Computed values

Calculations on Ba3BiSb2O9 (P-3m1) with r²SCAN yield a shear modulus of 66.6 GPa, a Young modulus of 171 GPa, a Poisson's ratio ν of 0.28, a mass density of 7.14 g/cm³, an incompressibility K of 130 GPa and a universal anisotropic index of 0.26.

With r2SCAN+rVV10, we obtain for In5GaCl8 (F-43m) a me* (DOS) of 3.5 m₀, a conduction band effective density of states Nc at 300 K of 1.6e+20 cm⁻³, an E_CB2 − E_CB1 of 0.21 eV, a mh* of 2.6 m₀, a DOS effective mass m*_DOS (holes) of 6.9 m₀ and a hole effective density of states (Nv) at 300 K of 4.6e+20 cm⁻³.